First-principles data

With rSCAN, we obtain for orthorhombic PtPdGe$_2$ (space group No. 31) (remark: doubtful: it includes the strain energy of another functional's geometry) an energy of mixing from PtGe and PdGe in the Pnma structure of -13.63 meV/atom.